Calculated properties

Crystal	Space group	Theory	Theoretical band gap [eV]
AgLuS2	I41md	HSE06	1.91